Co2F7 (Cm) was studied in r2SCAN, where its unit-cell volume (18 atoms) equals 232.9 Å³ and its volume per atom equals 12.94 Å³.
Ga4PAs3 (Pm) was studied in PBEsol, where its unit-cell volume equals 175.8 Å³ and its number of atoms in the cell equals 8.
CsTi3Bi5 (P6/mmm) was studied in r2SCAN, where its unit-cell volume equals 284.4 Å³, its number of atoms in the cell equals 9 and its volume per atom equals 31.60 Å³.
Within r2SCAN, Ca8Cd7As6Se6 (Cm) is found to have a unit-cell volume (Z = 2) of 1349 Å³ and a volume per atom of 24.99 Å³.
long-period superstructure ε-Cu3Sn was studied in revPBE, where its unit-cell volume equals 1197 Å³, its number of atoms in the cell equals 80 and its volume per atom equals 14.96 Å³.
Within HSEsol, RbNaPbO3 (Cmcm) is found to have a unit-cell volume (24 atoms) of 412.6 Å³.
Na2GeBr3Cl (Amm2) was studied in PET-OMat-S (machine-learned potential), where its unit-cell volume (14 atoms) equals 420.6 Å³.
RbAg2TlSe2 (P-3m1) was studied in LDA, where its unit-cell volume (Z = 1) equals 152.0 Å³ and its volume per atom equals 25.33 Å³.